Computed values

Co7Fe (space group P-6m2, hexagonal) | r²SCAN | net magnetisation per formula unit: 14.93 μ_B
AlCuSc4 (space group Cm, monoclinic) | r²SCAN | magnetic moment per formula unit: 1.97 μB
CdFe4O12V2 (space group P1, triclinic) | r²SCAN+U | net magnetic moment: 0.00 μB/formula unit
Ir2ScY (space group Fm-3m, cubic) | r²SCAN | magnetic moment: 0.00 μB/formula unit
MnCoNiAl (space group F-43m) | MS-PBEl | magnetic moment: 5.0 μB per formula unit
Li2CrTc3O8 (space group R3m) | r²SCAN+U | magnetic moment: 5.00 μB/formula unit
Mo2Se2Te4V (space group P3m1, trigonal) | rev-vdW-DF2 | net magnetisation per formula unit: 0.85 μ_B
FeNi3O16P4 (space group Pm, monoclinic) | r²SCAN+U | net magnetic moment: 8.00 μB per formula unit
CoRu7W2 (space group P3m1, trigonal) | HSE06 (remark: another spin order may be lower) | net magnetisation per formula unit: 1.59 μ_B
Mn2PtSn (space group F-43m) | PBEsol+SOC (remark: not the ground state) | net magnetic moment: 7.38 μB per formula unit
EuSrS2 (space group P4/mmm) | PBE+U | net magnetic moment: 7.0 μB per formula unit
InTiF4 (space group P-43m) | LDA (remark: another spin order may be lower) | magnetic moment per formula unit: 1.00 μB
Cr2VO6 (space group P42/mnm) | r²SCAN+U | total spin moment: 5.00 μB/formula unit
MgS (space group P42/mnm, tetragonal) | r²SCAN | net moment per formula unit: 0.00 μB
C33Si31 (space group P3m1, trigonal) | r²SCAN | magnetic moment per formula unit: 0.00 μB
Ge2SnTe3 (space group P3m1, trigonal) | HSEsol | total spin moment per formula unit: 0.00 μB
B3Mo3Ni (space group Cmcm, orthorhombic) | r²SCAN | total magnetic moment: 0.00 μB per formula unit
C2CoTh (space group Amm2, orthorhombic) | r²SCAN | total spin moment: 0.00 μB per formula unit
TbSCl (space group P4/nmm) | r²SCAN (remark: another spin order may be lower) | magnetic moment per formula unit: 6.0 μB
Ba3MgNbO9Ta (space group P3m1, trigonal) | r²SCAN | total spin moment: 0.00 μB per formula unit
Co4InSc5 (space group P4/mmm, tetragonal) | r²SCAN | net magnetic moment: 1.67 μB per formula unit
BaS3Ti (space group Cc, monoclinic) | r²SCAN+rVV10 | magnetic moment per formula unit: 0.00 μB
L12 NiPd3 | r²SCAN (remark: doubtful) | magnetic moment: 2.1 μB per formula unit
Al2Te3 (space group Cc, monoclinic) | HSE06 | total magnetic moment: 0.00 μB per formula unit